- Y4As2TeSe (P2/m): r²SCAN+rVV10 bulk modulus 78 GPa
- CdMg4O5 (I-4m2): r²SCAN+D4 mean electronic relative permittivity 3.243, long-wavelength refractive index (mean over directions) 1.801, birefringence (extraordinary less ordinary index) -0.011
- V6WRu5 (Cmmm): DFT (r2SCAN) elastic constant (C44) 110 GPa, elastic constant (C55) 107 GPa, elastic constant (C66) 126 GPa
- Na3Pt10Si5 (R32): DFT (r2SCAN) electrons per atom (filled shells, Pt 5d) 9.1, band centre from the Fermi level (filled shells, Pt 5d) -3.50 eV, electrons per atom (filled shells, Si 3p) 2.9, band centre from the Fermi level (filled shells, Si 3p) -4.63 eV
- 1L MoS2 contacted by Y(0001): r²SCAN+rVV10 with HSE06 band edges (remark: this method failed a lab check: a barrier's change between two contacts, against spectra) electron barrier 0.536 eV, hole barrier 1.54 eV
- TmNiO3 (P21/c): r²SCAN+U shear modulus 93.5 GPa, Young's modulus 243 GPa, Poisson ratio 0.30, density 8.91 g/cm³, hydrostatic bulk modulus 202 GPa, universal anisotropy index 0.17
- CsSbS2 (R3m): DFT (r2SCAN) lowest optical phonon at the zone centre (negative if imaginary) -40.05 cm⁻¹, mean electronic relative permittivity 7.860, long-wavelength refractive index (mean over directions) 2.804
- MgCdTe2 (Amm2), +3% uniaxial strain along [010], other dimensions held: DFT-PBEsol theoretical band gap 1.3 eV
- orthorhombic Zr3N4 (101), terminated by ZrN over N: DFT (r2SCAN) outer atoms move out from slab middle (N) -0.07 Å, outer atoms move out from slab middle (Zr) -0.36 Å
- ErCuS2 (Pnma): r²SCAN shifted to the HSE06 gap refractive index at long wavelengths 2.58, electronic permittivity 6.65, refractive index at 589 nm 2.78, birefringence at long wavelengths 0.119, birefringence at 589 nm 0.178, onset of direct absorption at 1 per μm 2.97 eV
- Cd3SeF4 (Cc): r²SCAN shifted to the HSE06 gap refractive index at long wavelengths 1.89, electronic permittivity 3.55, refractive index at 589 nm 1.95, birefringence at long wavelengths 0.015, birefringence at 589 nm 0.013, Abbe number 17
- ZnBeTe2 (I-42d), at 600 K: r²SCAN+rVV10 lattice thermal conductivity (a) 7.5 W/(m K), lattice thermal conductivity (b) 7.5 W/(m K), lattice thermal conductivity (c) 7.0 W/(m K)
- MgAuGe (F-43m): DFT (r2SCAN) (remark: metallic, and in good metals electrons carry most of the heat) bulk over shear modulus 3.05, longitudinal sound speed 3.81 km/s, transverse sound speed 1.82 km/s, mean sound speed 2.05 km/s, Debye temperature 225 K, minimum lattice thermal conductivity 0.57 W/(m K)
- amorphous Ge31Si13In12Se44: r²SCAN+rVV10 (remark: a learned potential made the glass; this method failed its lab check; its conductivities tend to be low) Allen-Feldman thermal conductivity (100 K) 0.181 W/(m K), Allen-Feldman thermal conductivity (150 K) 0.195 W/(m K), Allen-Feldman thermal conductivity (200 K) 0.201 W/(m K), Allen-Feldman thermal conductivity (250 K) 0.204 W/(m K), Allen-Feldman thermal conductivity (400 K) 0.207 W/(m K), Allen-Feldman thermal conductivity (500 K) 0.208 W/(m K)
- chalcocyanite (CuSO4): DFT (r2SCAN) electrons per atom (filled shells, Cu 3d) 9.2, band centre from the valence band top (filled shells, Cu 3d) -2.01 eV, electrons per atom (filled shells, S 3p) 1.2, band centre from the valence band top (filled shells, S 3p) -7.10 eV, electrons per atom (filled shells, O 2p) 4.9, band centre from the valence band top (filled shells, O 2p) -3.95 eV
- Al2SbAs (001) (I-42d), terminated by half a layer of Al over SbAs: r²SCAN+rVV10 outer atoms move out from slab middle (Al) -1.66 Å